## Sc4In2AlGaN8 (Fmm2)
DFT (PBEsol) results
conventional cell volume: 706.6 Å³
number of formula units Z: 4

## NpCoB4 (Pbam, No. 55)
DFT (r2SCAN) results
unit-cell volume: 230.6 Å³
number of formula units Z: 4

## cubic RbBH4 (F-43m)
revPBE results
unit cell volume (Z = 4): 382.8 Å³
volume per atom: 15.95 Å³

## CuTaRuCo5 (Pmm2, No. 25)
MACE-MPA-0 (machine-learned potential) results
cell volume (8 atoms): 97.64 Å³

## CaZn3Ga2 (Immm, No. 71)
DFT (r2SCAN) results
unit cell volume (24 atoms): 438.7 Å³

## NaCl-type NpTe
DFT (r2SCAN) results
unit cell volume: 247.1 Å³
number of formula units Z: 4
volume per atom: 30.88 Å³

## ScZnGaO4 (Imma)
PET-OMat-S (machine-learned potential) results
volume of the conventional unit cell: 323.4 Å³
number of atoms in the cell: 28

## Ti3NbCoAl5 (P4mm, No. 99)
PET-OMat-S (machine-learned potential) results
volume of the conventional unit cell (10 atoms): 154.5 Å³

## Ce15B8N25 (R-3c, No. 167)
revPBE+D3 results
volume of the unit cell (hexagonal axes, Z = 6): 3499 Å³

## Nb5VSn2 (P-4m2, No. 115)
DFT (PBE) results
volume of the unit cell (Z = 1): 146.4 Å³

## chalcopyrite CdSnAs2 (I-42d, No. 122)
MACE-MPA-0 (machine-learned potential) results
cell volume: 470.0 Å³
number of atoms in the cell: 16

## Hf2Ir (I4/mmm, No. 139)
DFT (r2SCAN) results
unit-cell volume (Z = 2): 111.8 Å³

## Nb4CN3 (Cmmm)
MS0 results
unit cell volume (Z = 2): 173.4 Å³
volume per atom: 10.83 Å³

## Li5Ca2Eu2As5 (Cmcm, No. 63)
PBE+U results
unit cell volume: 1234 Å³
number of formula units Z: 4
volume per atom: 22.03 Å³

## Ga2PAs (C2/m)
DFT (PBEsol) results
unit cell volume: 344.2 Å³
number of formula units Z: 4
volume per atom: 21.51 Å³

## GeS (F-43m)
rev-vdW-DF2 results
volume of the unit cell: 222.8 Å³
number of atoms in the cell: 8